Computed values

crystal  space group  theory  result
Ac2Ba2S5  Cmce  r2SCAN+rVV10  energy above hull 10 meV/atom; cohesive energy 5.58 eV/atom; density 5.74 g/cm³; formation energy with spin-orbit coupling -2.524 eV/atom
Ce2Rb2Se6U  C2/m  r2SCAN+rVV10  energy above hull 25 meV/atom; cohesive energy 4.83 eV/atom; density 5.02 g/cm³; formation energy with spin-orbit coupling -1.866 eV/atom
Li3Sc3RhO8  R-3m  r2SCAN  energy above hull 74 meV/atom; cohesive energy 5.71 eV/atom; density 4.03 g/cm³
C4H16ClI5N8S4  P21/c  r2SCAN+rVV10  energy above hull 88 meV/atom; cohesive energy 3.62 eV/atom; density 2.67 g/cm³; formation energy with spin-orbit coupling -0.265 eV/atom